Calculated properties

Q: What does LDA give for Al4 Ir5 Mo2 Ru1 (I4/mmm, tetragonal) (remark: doubtful: it includes the strain energy of another functional's geometry)?
A: The E_mix (ref. MoIr3Al2 and MoRu3Al2, both P4/mmm) is -15.80 meV atom⁻¹.